Calculated properties

Formula  Symmetry  System  Theory  Remark  Result
SrRh2Ga3  Cmcm  -  DFT (r2SCAN)  -  resistivity times mean free path along worst axis 24.2 ×10⁻¹⁶ Ω m²
DyCoO3  Pnma  -  r2SCAN+U  -  rms displacement at 298 K (Dy, a) 0.058 Å; rms displacement at 298 K (Dy, b) 0.059 Å; rms displacement at 298 K (Dy, c) 0.062 Å; rms displacement at 298 K (Co, a) 0.050 Å; rms displacement at 298 K (Co, b) 0.049 Å; rms displacement at 298 K (Co, c) 0.051 Å
Au<sub>6</sub>MnZr  #12  -  DFT (r2SCAN)  -  bulk modulus 148 GPa
AlMn<sub>6</sub>Sn<sub>5</sub>Zr  #187  -  DFT (r2SCAN)  metallic, and in good metals electrons carry most of the heat  bulk over shear modulus 1.24; longitudinal sound speed 4.52 km/s; transverse sound speed 2.82 km/s; mean sound speed 3.11 km/s; Debye temperature 352 K; minimum lattice thermal conductivity 0.82 W/(m K)
MgZn<sub>2</sub>Zr  #123  -  DFT (r2SCAN)  -  plasma frequency 5.08 eV; rms Fermi velocity 5.97 ×10⁵ m/s; resistivity times mean free path 12.1 ×10⁻¹⁶ Ω m²; lowest plasma frequency 4.64 eV; highest plasma frequency 5.29 eV; resistivity times mean free path along best axis 11.1 ×10⁻¹⁶ Ω m²
Bi<sub>2</sub>O<sub>8</sub>SbV  #82  -  vdW-DF2  doubtful: the cell and its end members may not have kept one structure  energy of mixing from BiVO4 and BiSbO4 in the I41/a structure 16.7 meV/atom
Ga2Te5  C2/m  (20-1) surface  r2SCAN+rVV10  -  surface ionization energy 5.07 eV
CrGa<sub>3</sub>Pd<sub>12</sub>  #123  -  DFT (r2SCAN)  -  nearest neighbours (Pd–Ga) 2.71 Å; nearest neighbours (Pd–Pd) 2.73 Å; nearest neighbours (Cr–Pd) 2.75 Å
CaNi<sub>4</sub>Si<sub>4</sub>Y  #123  -  DFT (r2SCAN)  -  interband ε2 (3 eV) 8.7; interband ε2 (5 eV) 7.3
BiCa<sub>2</sub>O<sub>5</sub>Zn  #36  -  DFT (r2SCAN)  -  mean phonon frequency 272 cm-1; Debye temperature of the mean phonon frequency 522 K; zero point energy 50.6 meV/atom; isochoric specific heat at 298 K 0.439 J/(g K)
Rh<sub>4</sub>Sc<sub>3</sub>Sn  #166  -  DFT (r2SCAN)  elastically unstable  density 8.38 g/cm³
chalcopyrite BeP<sub>2</sub>Si  -  P<sub>Si</sub>, in the growth that favours it most  r2SCAN with HSE06 band edges  -  formation energy with Fermi level at valence band top (charge +1) -0.48 eV; formation energy with Fermi level at valence band top (charge 0) 1.32 eV
C16H10Cl4O6Zn  P-1  self-trapped electron  r2SCAN+rVV10  -  trapping energy 0.80 eV; level below conduction band 2.25 eV; distortion energy 1.45 eV; hopping barrier 0.54 eV
Ca2MnTiO5  Ima2  -  harmonic phonons (r2SCAN+U, with PBEsol+U's Born charges)  -  lowest optical phonon at Γ (negative if imaginary) by r2SCAN+U 15 cm⁻¹; highest phonon at Γ without the LO shift by r2SCAN+U 807 cm⁻¹; lowest phonon among the waves that double the cell (negative if imaginary) by r2SCAN+U 6 cm⁻¹; most imaginary phonon (negative, or 0 if there is none) by r2SCAN+U 0 cm⁻¹; top of the phonon spectrum by r2SCAN+U 807 cm⁻¹; mean phonon frequency by r2SCAN+U 325 cm⁻¹
CuLa<sub>2</sub>Si<sub>3</sub>Zn<sub>4</sub>  #115  -  DFT (r2SCAN)  -  energy of formation -0.48 eV per atom
cubic HfC(100)/cubic HfN(100) junction  -  -  r2SCAN+rVV10  -  work of separation 4.49 J/m²; shortest distance across 2.22 Å; contact potential 1.89 eV
C<sub>5</sub>H<sub>12</sub>CuIN<sub>2</sub>S  #2  conduction electrons  HSE06+SOC  -  Seebeck coefficient at 600 K (doping 1e+18 per cm³) -687 μV/K; Seebeck coefficient at 600 K (doping 1e+19 per cm³) -489 μV/K; Seebeck coefficient at 600 K (doping 1e+20 per cm³) -297 μV/K; Seebeck coefficient at 600 K (doping 1e+21 per cm³) -125 μV/K
Ga7AlN5As3  P3m1  In substituting for Ga (next to 1 N), 1 in 14  PET-OMAD-S (machine-learned potential)  -  substitution energy 1.71 eV
BiNbNiSe<sub>3</sub>  #11  -  DFT (r2SCAN)  -  permittivity at 633 nm (ε1) 6.1; permittivity at 633 nm (ε2) 15
Cu<sub>6</sub>Sn<sub>5</sub>  #15  copper vacancy hopping, path: the easiest that leads in all three directions  r2SCAN on a learned potential's paths  -  migration barrier in all three directions 1.34 eV
AlBeO<sub>4</sub>Sc  #62  -  DFT-PBEsol  -  energy of formation -3.21 eV per atom
rosiaite-type calcium metaantimonate  -  Sb<sub>Ca</sub>, in the growth that favours it most  r2SCAN with HSE06 band edges  -  formation energy with Fermi level at valence band top (charge +1) -2.48 eV
Sr2CoWO6  C2/m, No. 12  -  r2SCAN+U  -  net moment 0.00 μB per atom
AgPdTi  #129  -  DFT (r2SCAN)  -  plasma frequency 3.69 eV; rms Fermi velocity 4.17 ×10⁵ m/s; resistivity times mean free path 18.2 ×10⁻¹⁶ Ω m²; lowest plasma frequency 2.93 eV; highest plasma frequency 4.01 eV; resistivity times mean free path along best axis 16.2 ×10⁻¹⁶ Ω m²